Q: What does r2SCAN with HSE06 band edges give for an O monovacancy in Ca3 O4 Sr1 (space group Pm-3m) (defect at 3d (0.5, 0, 0), synthesis conditions under which it forms most readily) (remark: further charges may be stable)?
A: The formation energy (EF = Eg/2) is -0.21 eV.

Task: estimate the r2SCAN+rVV10 with HSE06 band edges result for a Fe atom occupying a Cd lattice site in Cd3 Hg1 Te4 (space group I-42m) (2b site (0, 0, 0.5), under growth conditions most favorable to the defect).
Answer: formation energy (EF = Eg/2) 0.45 eV

Task: estimate the r2SCAN+rVV10 with HSE06 band edges result for a F monovacancy in F2 N1 P1 (space group Cmc2_1) (defect formation energy minimized over growth conditions) (remark: further charges may be stable).
Answer: formation energy (EF = Eg/2) 1.82 eV

Task: estimate the r2SCAN+rVV10 with HSE06 band edges result for Al on Zn's site in Ag2ZnSnTe4 (space group I-4) (in the growth that favours it most).
Answer: formation energy (EF = Eg/2) 0.38 eV

Task: estimate the r2SCAN+rVV10 with HSE06 band edges result for an In antisite on the Ga site in Bi1 Ga1 In2 S6 (space group P2_1/m) (defect formation energy minimized over growth conditions) (remark: further charges may be stable).
Answer: formation energy (EF = Eg/2) 0.04 eV

Q: What does r2SCAN with HSE06 band edges give for an Al atom occupying a Mg lattice site in As1 Cu1 Mg1 (space group P4/nmm) (defect formation energy minimized over growth conditions) (remark: further charges may be stable)?
A: The formation energy (EF = Eg/2) is 1.39 eV.

Q: What does r2SCAN+rVV10 with HSE06 band edges give for a Li atom occupying a Mg lattice site in Cd1 Mg1 Te2 (space group P3m1) (defect formation energy minimized over growth conditions)?
A: The formation energy (EF = Eg/2) is 0.17 eV.

Task: estimate the r2SCAN with HSE06 band edges result for a F atom occupying an O lattice site in B1 Ge1 Li1 O4 (space group I-4) (defect formation energy minimized over growth conditions) (remark: further charges may be stable).
Answer: formation energy (EF = Eg/2) 1.14 eV

Q: What does r2SCAN+rVV10 with HSE06 band edges give for a Mg antisite on the Ba site in Ba1 Mg2 P2 (space group P-3m1) (defect formation energy minimized over growth conditions) (remark: further charges may be stable)?
A: The formation energy (EF = Eg/2) is 0.90 eV.

Q: What does r2SCAN+rVV10 with HSE06 band edges give for an In atom occupying a Sn lattice site in K3 Pa1 S6 Sn2 (space group C2/m) (defect formation energy minimized over growth conditions)?
A: The formation energy (EF = Eg/2) is 0.76 eV.

Task: estimate the r2SCAN+rVV10 with HSE06 band edges result for an Er atom occupying a Cd lattice site in CaAl2Si2-type BaCd2As2 (defect formation energy minimized over growth conditions).
Answer: formation energy (EF = Eg/2) 0.65 eV

Task: estimate the r2SCAN+rVV10 with HSE06 band edges result for a Bi monovacancy in half-Heusler LaPdBi (defect formation energy minimized over growth conditions) (remark: further charges may be stable).
Answer: formation energy (EF = Eg/2) 2.93 eV

Task: estimate the r2SCAN with HSE06 band edges result for a Mg interstitial in H4 K2 Mg1 (space group I4/mmm) (at the chemical potentials of the host's decomposition phases) (remark: further charges may be stable).
Answer: formation energy (EF = Eg/2) 2.09 eV

Task: estimate the r2SCAN with HSE06 band edges result for Cl on O's site in Na4Pt3TiO8 (space group C2/m) (site 8j at 0.04 0.26 0.32, in the growth that favours it most).
Answer: formation energy (EF = Eg/2) 2.69 eV

Q: What does r2SCAN with HSE06 band edges give for Er on Ge's site in Er2Ge2O7 (space group P41212) (in the growth that favours it most) (remark: further charges may be stable)?
A: The formation energy (EF = Eg/2) is 1.88 eV.

Task: estimate the r2SCAN with HSE06 band edges result for a vanadium antisite on the Zn site in Ba1 H2 O10 V2 Zn3 (space group R-3m) (defect formation energy minimized over growth conditions) (remark: By its imaginary polar vibration the perfect crystal would distort at 0 K, and these numbers are for the undistorted form).
Answer: formation energy (EF = Eg/2) 0.16 eV

Q: What does r2SCAN+rVV10 with HSE06 band edges give for a La atom occupying a Hg lattice site in Al1 Cu1 Hg2 Te4 (space group Pmn2_1) (defect formation energy minimized over growth conditions)?
A: The formation energy (EF = Eg/2) is 1.55 eV.

Q: What does r2SCAN with HSE06 band edges give for an O atom occupying a N lattice site in Ba1 N8 Si6 (space group Imm2) (4c site (0.22, 0, 0.54), most favorable growth conditions for this defect)?
A: The formation energy (EF = Eg/2) is -0.07 eV.

Task: estimate the r2SCAN with HSE06 band edges result for a Te antisite on the Pb site in tetragonal PbTeO3 (defect formation energy minimized over growth conditions).
Answer: formation energy (EF = Eg/2) 0.93 eV

Q: What does r2SCAN+rVV10 with HSE06 band edges give for a Ge monovacancy in Ga2 Ge1 Te1 (space group I-42d) (defect formation energy minimized over growth conditions)?
A: The formation energy (EF = Eg/2) is 2.02 eV.

Q: What does r2SCAN+rVV10 with HSE06 band edges give for a Ga antisite on the Te site in Ga1 Sc3 Te6 (space group Cmc2_1) (4a site (0, 0.46, 0.8), most favorable growth conditions for the defect) (remark: further charges may be stable)?
A: The formation energy (EF = Eg/2) is 2.18 eV.

Q: What does r2SCAN with HSE06 band edges give for a Bi atom occupying a Pb lattice site in palmierite (K2Pb(SO4)2) (defect formation energy minimized over growth conditions) (remark: further charges may be stable)?
A: The formation energy (EF = Eg/2) is 0.35 eV.

Q: What does r2SCAN+rVV10 with HSE06 band edges give for Pm on Ca's site in CaAgBi (space group P63mc) (in the growth that favours it most)?
A: The formation energy (EF = Eg/2) is 0.84 eV.

Task: estimate the r2SCAN+rVV10 with HSE06 band edges result for a Si atom occupying a Ga lattice site in As1 Cu1 Ga2 Te2 (space group I-4m2) (defect formation energy minimized over growth conditions).
Answer: formation energy (EF = Eg/2) 0.83 eV

Task: estimate the r2SCAN+rVV10 with HSE06 band edges result for Hg on Mg's site in MgHg3Te4 (space group P-43m) (in the growth that favours it most) (remark: Its formation energy is below zero at every Fermi level, so either the crystal takes up this defect in bulk, or a competing phase that would limit it isn't listed).
Answer: formation energy (EF = Eg/2) -0.11 eV

Task: estimate the r2SCAN with HSE06 band edges result for a F atom occupying an O lattice site in In6 Mo1 O12 (space group R-3) (at (0.02, 0.18, 0.88), Wyckoff 18f, defect E_form minimized over allowed chemical potentials) (remark: further charges may be stable).
Answer: formation energy (EF = Eg/2) -1.35 eV

Q: What does r2SCAN with HSE06 band edges give for a Ga antisite on the La site in Ga1 La1 O5 Sr2 (space group Fmmm) (defect formation energy minimized over growth conditions)?
A: The formation energy (EF = Eg/2) is 1.60 eV.

Task: estimate the r2SCAN+rVV10 with HSE06 band edges result for interstitial H in Bi1 Ge1 Te3 (space group P-31m) (defect formation energy minimized over growth conditions).
Answer: formation energy (EF = Eg/2) 1.58 eV

Task: estimate the r2SCAN with HSE06 band edges result for interstitial H in monoclinic NaSbS2 (space group C2/c) (in the growth that favours it most).
Answer: formation energy (EF = Eg/2) 1.49 eV

Q: What does r2SCAN with HSE06 band edges give for a Ge atom occupying a B lattice site in takedaite (Ca3(BO3)2) (defect formation energy minimized over growth conditions) (remark: further charges may be stable)?
A: The formation energy (EF = Eg/2) is 2.02 eV.

Q: What does r2SCAN+rVV10 with HSE06 band edges give for Zr on Ba's site in perovskite BaZrS3 (space group Pnma) (in the growth that favours it most) (remark: further charges may be stable)?
A: The formation energy (EF = Eg/2) is -0.49 eV.

Q: What does r2SCAN with HSE06 band edges give for S vacancy in Ag2BeGeS4 (space group I-4) (in the growth that favours it most)?
A: The formation energy (EF = Eg/2) is 1.33 eV.